compound & symmetry & theory & a-axis plasma energy ħω_p [eV] & plasma frequency along the b axis [eV] & plasma frequency for light polarized along c [eV] & ħω_p (largest principal component) [eV] \\
\hline
In5Bi3 & No. 140 & r2SCAN+rVV10 & 4.29 & 4.29 & 3.79 & 4.29 \\
Bi4SeS2 & R-3m & r2SCAN+rVV10 & 1.52 & 1.52 & 0.84 & 1.52 \\